Computed values

We ran r2SCAN meta-GGA on MgZnS<sub>2</sub> (space group I-42d, No. 122) and found that its unit cell volume is 337.6 Å³, its number of atoms in the cell is 16 and its volume per atom is 21.10 Å³. When Y<sub>2</sub>AuSi<sub>2</sub> (space group P4/mbm, No. 127) is calculated with r2SCAN meta-GGA, the unit cell volume is 203.2 Å³ and the number of atoms in the cell is 10. When K<sub>2</sub>Cd<sub>2</sub>O<sub>3</sub> (space group P2<sub>1</sub>/c, No. 14) is calculated with r2SCAN meta-GGA, the volume of the conventional unit cell is 254.4 Å³, the number of formula units Z is 2 and the volume per atom is 18.17 Å³. We ran HSE06 hybrid DFT on Zr<sub>2</sub>TaC<sub>2</sub> (space group C2/c, No. 15) and found that its unit cell volume (Z = 4) is 292.6 Å³ and its volume per atom is 14.63 Å³. When CoSnPb (space group Ima2, No. 46) is calculated with SCAN+rVV10, the volume of the unit cell (12 atoms) is 227.2 Å³. We ran SevenNet-0 (machine-learned potential) on La<sub>3</sub>NOSe<sub>2</sub> (space group C2/m, No. 12) and found that its unit cell volume (Z = 4) is 675.2 Å³. When ZnIn2SnP4 (space group I-42m) is calculated with r2SCAN meta-GGA, the unit cell volume is 386.7 Å³ and the number of atoms in the cell is 16. When CuNiZn2Ge (space group P2/m) is calculated with r2SCAN+rVV10, the unit cell volume (10 atoms) is 137.2 Å³. When LuSF (space group R-3m, No. 166) is calculated with DFT (PBEsol), the volume of the unit cell (hexagonal axes, 18 atoms) is 323.7 Å³. We ran r2SCAN meta-GGA on AlB2-type VB2 (space group P6/mmm) and found that its cell volume is 23.25 Å³ and its number of atoms in the cell is 3. When Pt3AuAs8 (space group R-3) is calculated with DFT (PBEsol), the unit cell volume (hexagonal axes, 36 atoms) is 661.4 Å³. We ran HISS on Hg4SSe2Te (space group Pmm2) and found that its cell volume V (8 atoms) is 234.3 Å³. When SrVAs<sub>2</sub> (space group P2<sub>1</sub>/c, No. 14) is calculated with DFT (PBEsol), the conventional cell volume is 418.6 Å³, the number of atoms in the cell is 16 and the volume per atom is 26.16 Å³. When Ga<sub>2</sub>Al<sub>3</sub>P<sub>2</sub>N<sub>3</sub> (space group R3m, No. 160) is calculated with PET-MAD-S 1.6 (machine-learned potential), the cell volume V (hexagonal axes) is 426.6 Å³, the number of atoms in the cell is 30 and the volume per atom is 14.22 Å³. We ran r2SCAN+U on CoSnF<sub>6</sub> (space group R-3, No. 148) and found that its conventional cell volume (hexagonal axes) is 322.1 Å³, its number of atoms in the cell is 24 and its volume per atom is 13.42 Å³. We ran r2SCAN meta-GGA on TaSi<sub>2</sub>C<sub>3</sub> (space group I-4m2, No. 119) and found that its cell volume (Z = 2) is 139.9 Å³ and its volume per atom is 11.66 Å³. When Ba<sub>2</sub>S<sub>3</sub> (space group C2/c, No. 15) is calculated with r2SCAN meta-GGA, the unit cell volume (20 atoms) is 607.2 Å³ and the volume per atom is 30.36 Å³. When Sc<sub>2</sub>GaAlN<sub>4</sub> (space group P4/mmm, No. 123) is calculated with DFT (PBEsol), the unit-cell volume is 81.64 Å³ and the number of formula units Z is 1. When CuAg4Zn4 (space group I4/mmm) is calculated with DFT (PBEsol), the unit cell volume is 265.9 Å³ and the number of formula units Z is 2. When Ti<sub>2</sub>NbCdB<sub>4</sub> (space group P3m1, No. 156) is calculated with r2SCAN meta-GGA, the unit cell volume is 91.20 Å³, the number of formula units Z is 1 and the volume per atom is 11.40 Å³. When Si<sub>3</sub>P<sub>4</sub> (space group P6<sub>3</sub>/m, No. 176) is calculated with PBE+D3(BJ), the volume of the conventional unit cell is 299.6 Å³, the number of formula units Z is 2 and the volume per atom is 21.40 Å³. When TaPd (space group P4/mmm, No. 123) is calculated with HSE06 hybrid DFT, the conventional cell volume is 32.01 Å³ and the number of atoms in the cell is 2. When L12 AgAu<sub>3</sub> (space group Pm-3m, No. 221) is calculated with DFT (PBE), the unit-cell volume is 72.32 Å³, the number of formula units Z is 1 and the volume per atom is 18.08 Å³. When MgCd<sub>2</sub>Se<sub>2</sub>S (space group Imm2, No. 44) is calculated with r2SCAN+rVV10, the unit cell volume is 316.0 Å³ and the number of atoms in the cell is 12.